C22H24N6O12Zn2 [P-1]; r2SCAN+rVV10; elastic modulus c11 22.6 GPa; elastic modulus c12 21.7 GPa; elastic modulus c13 15.0 GPa; elastic modulus c22 75.8 GPa; elastic modulus c23 31.8 GPa; elastic modulus c33 36.7 GPa
SrAuZn2Ga [Imm2]; r²SCAN; unscreened intraband plasma energy 5.61 eV; minimum unscreened plasma energy over polarizations 5.44 eV; lowest plasmon excitation energy 11.37 eV; localized surface plasmon resonance quality factor −ε_1/ε_2 at 633 nm 0.83; total solar absorptance of an opaque surface 29 %; visible light transmission (VLT) through a 10 nm film 27 %
BaMnFeF7 [C2/c]; HSE; optical permittivity ε_opt 2.50; real part of the refractive index 1.58; linear birefringence 0.025; below-bandgap Fresnel reflectance 0.051; electronic polarizability α_e 10.8 Å³ per formula unit
LaTaN3 [P1]; HSE; calculated direct band gap 2.45 eV; calculated band-gap energy (incl. SOC) 2.26 eV; calculated E_g^dir (with SOC) 2.38 eV
CaGaI3 [C2/m]; r²SCAN; V/N 41.5 A^3/atom
cubic ReO3 [Pm-3m], pressurized to 6 GPa; r²SCAN; lowest zone-center optical phonon frequency (negative if imaginary) 374.1 cm⁻¹
BaZrS3 [R-3c]; GGA-PBEsol; lowest zone-center optical phonon frequency (negative if imaginary) -33.51 cm⁻¹
KBa7Cu4(AsO4)7(SO4) [Pm]; HSE; V/N 17.3 A^3/atom
Ra2MgF6 [I4/mmm]; HSE; calculated band gap 8.52 eV
V4W2Al3C3 [C2/c]; r²SCAN; reflectance dip wavelength 560 nm; minimum reflectance of the dip 39 %
Ru3Al2Si [Cmmm]; linear response in r2SCAN; electron-phonon coupling constant λ (r2SCAN) 0.32
Hf2HgC [P6_3/mmc]; GGA-PBEsol; rigidity modulus 81 GPa; modulus of elasticity in tension 204 GPa
Mn2GaB2 [Cmmm]; r²SCAN; elastic modulus c44 117 GPa; elastic modulus c55 128 GPa; elastic modulus c66 144 GPa
Sb2Te2Se/WS2 van der Waals heterostructure; r2SCAN+rVV10 with HSE06 band edges (remark: this method failed a lab check: barrier for holes); hole barrier from WS2 into Sb2Te2Se -0.639 eV
Pd6PtGa2 [Fmmm]; r²SCAN; partial DOS of Pd 4d states at E_F per eV and Pd atom 0.36; partial DOS of Pt 5d states at E_F per eV and Pt atom 0.59; partial DOS of Ga 4s states at E_F per eV and Ga atom 0.12; partial DOS of Ga 4p states at E_F per eV and Ga atom 0.19
ZrNb4CrC6 [P2/m], neutral missing niobium atom (site 2 of 2), simulation box of 24 atoms; PBEsol+DMFT (remark: not the ground state); largest long-lived d-shell local moment in the paramagnetic state 1.317 μB; largest unscreened (instantaneous) d-shell local moment 2.283 μB
LuCuO2 [R-3m]; r2SCAN+rVV10; V/N 14.3 A^3/atom
melt-quenched amorphous Sb58Se27S15; r2SCAN+rVV10 (remark: a learned potential made the glass); ρ 5.346 g/cc; modulus of elasticity in tension 24.575 GPa; ⟨CN⟩ 2.713; average bond length d_avg 2.713 angstrom; formation energy E_f -0.079 eV per atom
SiSe2 [Ibam], pressurized to 6 GPa; QSGW; calculated lowest direct bandgap 3.143 eV
Ta2Ru3In [P4/mmm], neutral missing tantalum atom, simulation box of 24 atoms; TASK; density of states within about 0.4 eV of the Fermi energy 0.190 states/eV per atom
Pd3Bi2S2 [C2/m]; HSE06 + SOC; undoped electrical conductivity over relaxation time along the best-conducting direction at room temperature 260 ×10¹⁸ per Ω m s; undoped electrical conductivity over relaxation time along the best-conducting direction at 600 K 260 ×10¹⁸ per Ω m s; undoped electrical conductivity over relaxation time along the best-conducting direction at 900 K 250 ×10¹⁸ per Ω m s; undoped conductivity-to-relaxation-time ratio in the second most conductive principal direction at room temperature 200 ×10¹⁸ per Ω m s; undoped conductivity-to-relaxation-time ratio in the second most conductive principal direction at 600 K 190 ×10¹⁸ per Ω m s; undoped conductivity-to-relaxation-time ratio in the second most conductive principal direction at 900 K 190 ×10¹⁸ per Ω m s
film of TiCu2Al on ZnTe (110); r²SCAN; specific interface energy γ_i 0.87 J/m²
Ga3BP4 [P-4m2], (001)-plane biaxial strain: +2.25%; r²SCAN; V/N 18.4 A^3/atom
Ti2TaP2 [P4/mbm]; r²SCAN; unscreened intraband plasma energy 3.92 eV; minimum unscreened plasma energy over polarizations 3.28 eV; lowest plasmon excitation energy 20.60 eV; localized surface plasmon resonance quality factor −ε_1/ε_2 at 633 nm 0.20; total solar absorptance of an opaque surface 41 %; visible light transmission (VLT) through a 10 nm film 28 %
InSnAs [F-43m]; GGA-PBEsol; lowest zone-center optical phonon frequency (negative if imaginary) 58.01 cm⁻¹
Ag5PS4Cl2 [Amm2]; r²SCAN (remark: signs depend on the cell's orientation); Pockels tensor component r33 -5.80 pm/V; Pockels tensor component r51 -4.15 pm/V; Pockels tensor component r42 2.39 pm/V; Pockels tensor component r23 1.60 pm/V; Pockels tensor component r13 -0.69 pm/V
Li2MgGeS4 [Pmn21]; r²SCAN; V/N 20.8 A^3/atom
Fe3Pt [Fm-3m]; r²SCAN; L* value 82; CIELAB red-green coordinate a* 1; CIELAB yellow-blue coordinate b* 2; chroma C* 2
Sr5As2Te2 [Cmcm], (001) face; r2SCAN+rVV10; surface energy per unit area 0.58 J/m²
ordered Sr0.5Ca0.5P [P-62m], arsenic-on-phosphorus substitution, 2e site at (0, 0, 0.19), most favorable growth conditions for the defect; r2SCAN+rVV10 with HSE06 band edges; E_form (E_F at midgap) 0.14 eV
Nb3S4 [P6_3/m], arsenic-on-niobium substitution, substituted fraction x = 1/12; MACE-MPA-0 (machine-learned potential); ΔE_sub 3.26 eV
Pr2AuP2O [C2/m]; r²SCAN; mass density 7.47 g/cc